## copper mercury oxide (CuHgO₂) (Imma, orthorhombic)
r2SCAN+rVV10 results
highest magnetic moment on any atom: 0.61 Bohr magnetons
spontaneous magnetization: 0.00 T
energetic preference for ferromagnetism over the lowest-lying alternative ordering: -18.3 meV per magnetic atom

## In2Si2O7 (Fd-3m), +5.4% shear strain between [001] and [110]
DFT-PBEsol results
conduction-band effective mass: 0.28 mₑ

## ZnGa2Te2Se2 (P1)
r2SCAN+rVV10 results
conduction-band effective mass: 0.20 mₑ

## hafnium nickel silicide (HfNiSi) (Pnma, orthorhombic)
DFT-r2SCAN results
Bader partial charge averaged over Hf sites: 1.59 e
Bader partial charge averaged over Ni sites: -0.65 e
Bader partial charge averaged over Si sites: -0.94 e

## UO2Cl2·H2O (P21/m)
r2SCAN+rVV10 shifted to the HSE06 gap results
n (λ = 589 nm, E at 28° to c): 1.76
refractive index at 589 nm for light polarized at 19° to a: 1.79
refractive index along the b axis at 589 nm: 1.85
measured: UO2Cl2(H2O) (phase not stated): refractive index = 1.672 (at 589 nm, least principal value)

## Li₂FeIn(P₂O₇)₂ (P1, triclinic)
r2SCAN+U results
ΔE_hull: 0.0 meV per atom
D_calc: 3.30 g/cm3

## lanthanum chromium carbide (LaCrC) (P4/nmm, tetragonal)
r2SCAN+rVV10 results
average volume of lanthanum atoms by Bader partitioning: 29.1 Å³
average volume of chromium atoms by Bader partitioning: 9.5 Å³
average volume of carbon atoms by Bader partitioning: 14.2 Å³

## magnesium cadmium oxide (MgCdO₂) (Cm, monoclinic), Li_Cd center, site 2a: 0.75 0 0.23
r2SCAN with HSE06 band edges results
ZPL of the conduction-band-to-defect transition (initial charge state 0): 1.38 eV
reorganisation energy λ for electron capture by a centre of charge 0: 0.83 eV
mean phonon energy ħω for electron capture at q = 0: 46 meV
Huang–Rhys factor S (lower bound, electron capture, q = 0): 18.1
classical NMP barrier (e⁻ capture, initial charge state 0): 0.09 eV

## Zr-Co-Ni compound Zr₈CoNi₂ (I4/mmm, tetragonal)
DFT-r2SCAN results
average volume of zirconium atoms by Bader partitioning: 19.3 Å³
average volume of cobalt atoms by Bader partitioning: 24.1 Å³
average volume of nickel atoms by Bader partitioning: 19.1 Å³

## mullite-type Al₈O₅(BO₄)(BO₃)₃, (101̄) slab, outermost layer 4 O, subsurface Al, half a plane of Al₂O₂B₄ and O, from the bulk band edges
DFT-HSE06 results
E_vac − E_CBM: 3.57 eV

## Ta-Mo-Co compound Ta₃MoCo₂ (Fmm2, orthorhombic), (111) slab, non-spin-polarized
DFT-r2SCAN results
surface energy: 3.03 J/m2

## Sc2RuZn3 (R-3m)
DFT-r2SCAN results
E_form: -0.46 eV per atom

## anatase-type zirconium dioxide
DFT-PBEsol results
lowest Γ-point phonon frequency excluding acoustic modes (imaginary reported as negative): 125.5 cm^-1

## Zr2CoZn (P4/mmm)
DFT-PBEsol results
remark: not the ground state; doubtful
D(E) averaged from about 0.2 eV below to about 0.2 eV above E_F: 0.788 states/eV per atom
average electron speed at the Fermi level: 3.119 10⁵ m/s

## Y-Ru-Pt compound Y₂RuPt (P4/mmm, tetragonal)
DFT-r2SCAN results
elastic stiffness constant C11: 216 GPa
elastic stiffness constant C12: 71.1 GPa
elastic stiffness constant C13: 82.8 GPa
elastic stiffness constant C33: 196 GPa
elastic stiffness constant C44: 44.8 GPa
elastic stiffness constant C66: 49.1 GPa

## C15b HfNi₅
DFT-r2SCAN results
rigidity modulus: 101 GPa
elastic modulus: 260 GPa
Poisson ratio: 0.29
D_calc: 10.8 g/cm3
B: 205 GPa
A_U: 0.06

## HgZnSi₂As₄ (I4̄, tetragonal)
DFT-HSE06 results
theoretical electronic band gap: 1.43 eV

## potassium silver fluoride (K₃AgF₇) (Cm, monoclinic)
DFT-r2SCAN results
mean atomic volume: 16.8 Å³/atom

## L12-ordered CrPt₃, Hf_Cr center, substituted fraction x = 1/8
DFT-HSE06 results
remark: doubtful: it includes the strain energy of another functional's geometry
substitution energy E_sub: -4.13 eV

## cubic RuTe₂(100) grown on trigonal HfSe₂(0001)
r2SCAN+rVV10 results
work of interfacial separation: 0.272 J/m2
d_min (film–substrate): 3.39 Å
interface dipole: -0.287 eV

## magnesium mercury selenide (MgHg₂Se₃) (Imm2, orthorhombic), N_Se center, Wyckoff position 2b at (0, 0.5, 0.27)
r2SCAN+rVV10 with HSE06 band edges results
remark: further charges may be stable
transition level ε(2+/3+) measured from the VBM: 0.01 eV
transition level ε(2+/3+) measured down from the CBM: 0.96 eV
transition level ε(1−/2+) measured from the VBM: 0.10 eV
transition level ε(1−/2+) measured down from the CBM: 0.87 eV

## ZnGaSiN₃ (Cc, monoclinic)
HSE06+BSE results
R at 589 nm: 15.57 %
refractive index n (λ = 589 nm): 2.304

## Ba3V4O13 (C2/c)
DFT-PBEsol results
net spin moment: 0.00 Bohr magnetons per atom

## clinobarylite (BaBe₂Si₂O₇)
DFT-r2SCAN results
nearest-neighbour Be–O distance: 1.59 Å
nearest-neighbour Si–O distance: 1.61 Å
nearest-neighbour Ba–O distance: 2.77 Å

## amorphous Si77B18C5 at 2.479 g/cm³
r2SCAN+rVV10 results
remark: a learned potential made the glass; this method failed its lab check; its conductivities tend to be low
AF thermal conductivity at 600 K: 0.819 W/m·K

## Ca-Ag-Ga compound Ca₂Ag₃Ga₂ (C2/m, monoclinic)
DFT-r2SCAN results
elastic stiffness constant C46: 0.0 GPa

## Rb₃WI₂F₆ (C2/m, monoclinic)
r2SCAN+U shifted to the HSE06 gap results
theoretical absorption threshold measured from the band-gap energy: 2.57 eV
lowest photon energy with direct absorption coefficient α_dir ≥ 10 μm⁻¹: 6.07 eV
α_dir(589 nm): 0.00 per μm
ideal solar conversion efficiency of a 0.5 micron thick PV cell without phonon-assisted absorption: 2.8 %

## BaFeAsF (P4/nmm, tetragonal)
DFT-r2SCAN results
electron effective mass in the ab plane: 0.64 mₑ
electron effective mass m_e* along the c direction: 5.7 mₑ

## Y-Fe-Ru compound Y₂FeRu₃ (R3̄m, rhombohedral)
DFT-PBEsol results
a-axis resistivity at 300 K: 40 μΩ·cm
resistivity parallel to c at 300 K: 60 μΩ·cm

## Gd2Cu(SO4)2(TeO3)2 (P-1)
r2SCAN+U results
modulus of the Gd atomic spin moment with SO coupling: 6.84 Bohr magnetons
modulus of the Cu atomic spin moment with SO coupling: 0.72 Bohr magnetons
total spin mag. moment incl. SO coupling: 14.94 μB per formula unit

## IrZnGe (P4/nmm)
DFT-r2SCAN results
width of the photon-energy range with hyperbolic dispersion: 0.00 eV
average interband dielectric loss factor ε″ over the 800–2500 nm band: 4.8

## NaCl-type barium polonide
a model fitted to full electron-phonon transport (PBEsol, on bands fitted to HSE06's, with spin-orbit coupling) results
maximum p-type power factor (direction-averaged, from a model fitted to full matrix elements): 7.1 μW/(cm K²)